Computed values

SCAN run on tetragonal Nb4CuSn (space group I422) finished: computed band gap = 0.00 eV
HSE06 + spin-orbit coupling run on junction between In0.75Ga0.25As and GaAs0.5Sb0.5, (001) orientation, at the in-plane lattice constant of InP finished: electron barrier from the first layer into the second = 0.588 eV, hole barrier from the first layer into the second = -0.295 eV, computed first layer's gap = 0.448 eV, computed second layer's gap = 0.741 eV
r2SCAN+rVV10 run on monoclinic Ba2PbB2S6 (space group C2/m) finished: formation energy = -1.28 eV/atom
r²SCAN run on matlockite-type SrBrF (space group P4/nmm), at 600 K finished: cubic forces at classical thermal displacements percent of harmonic = 26, four phonon percent of heat carrying phonons scattering = 23, tunnelling percent of conductivity = 14
r2SCAN+rVV10 run on orthorhombic BeIBr (space group Ima2) finished: electron density of states mass = 1.5 m_e, effective density of conduction states at 300 K = 4.4e+19 per cm³, distance to the next conduction band = 0.10 eV, hole mass = 2.8 m_e, hole density of states mass = 3.0 m_e, effective density of valence states at 300 K = 1.3e+20 per cm³
r²SCAN run on cubic K3ScF6 (space group Fm-3m) finished: formation energy = -3.53 eV/atom
r²SCAN run on orthorhombic Ca3SnF2 (space group Pnma) finished: shear modulus = 28 GPa, Young's modulus = 70 GPa
r²SCAN run on tetragonal TlCu2S2 (space group I4/mmm) finished: field gradient Vzz (S) = -3.12 ×10²¹ V/m², field gradient's asymmetry (S) = 0.00, quadrupole coupling size (S) = 5.23 MHz, highest NQR line (S) = 2.62 MHz